crystal; space group; theory; remark; result
RaAc5Sb2Te4; P4/mmm; r2SCAN+rVV10; -; magnetic moment 0.00 μB/formula unit
LuBi(BO3)2; P-1; DFT-PBEsol; -; total magnetic moment 0.00 μB per formula unit
Li3AgAl4Te8; P-4; DFT-r2SCAN; -; total spin moment 0.00 μB/formula unit
C15 ZrV2; Fd-3m; DFT-PBEsol; -; magnetic moment per formula unit 0.00 μB
LaTiN2; R-3m; DFT-r2SCAN; -; total magnetic moment 0.00 μB/formula unit
YCrO4; I41/amd; DFT-HSE06; -; total magnetic moment 1.00 μB/formula unit
Ra2ZnP2; Ibam; r2SCAN+rVV10; -; magnetic moment 0.00 μB/formula unit
Sc8Ti9SnB36; R-3m; DFT-r2SCAN; -; magnetic moment 0.00 μB/formula unit
LuOCl; P-3m1; r2SCAN+rVV10; -; magnetic moment 0.00 μB per formula unit
W7Re2B4C7; P-6m2; DFT-r2SCAN; -; total spin moment 0.00 μB/formula unit
Fe3CoB4; Cm; DFT (LDA); another spin order may be lower; magnetic moment per formula unit 2.19 μB
BiCu2O2(AsO4); Pnma; r2SCAN+U; -; net magnetic moment 0.00 μB/formula unit
Sn3Si2O(PO4)6; R-3; DFT-r2SCAN; -; net magnetic moment 0.00 μB/formula unit
AgAlCl4; Pmn2_1; r2SCAN+rVV10; -; magnetic moment per formula unit 0.00 μB
In2Se2S; R3m; DFT-r2SCAN; -; total spin moment 0.00 μB per formula unit
NaScPuBr6; P-31c; r2SCAN+U; -; total magnetic moment per formula unit 6.00 μB